Simulation summary

According to r²SCAN+rVV10, the (0 1 1) surface plane of PBr₇ (tetrabromophosphonium tribromide) in Pnma, no. 62 (terminated by half a layer of Br, with Br, Br, 2 Br and Br beneath, from the bulk band edges) has a surface ionisation energy of 7.03 eV. At the r²SCAN with HSE06 band edges level, tungsten replacing tantalum in tetragonal double perovskite barium yttrium tantalate (remark: further charges may be stable) shows an unpaired-spin count for q = +1 of 0.00, an unpaired-spin count for q = 0 of 1, an unpaired-spin count for q = -1 of 2 and an unpaired-spin count for q = -2 of 3. According to r²SCAN+rVV10, amorphous Si50B39Ge11 oxide (remark: a learned potential made the glass; the cells have voids) has a harmonic specific heat at 500 K of 0.962 kJ/(kg K) and a harmonic specific heat at 600 K of 1.03 kJ/(kg K). At the DFT (r2SCAN) level, A-type neodymium sesquioxide shows an effective mass of electrons of 0.81 m0.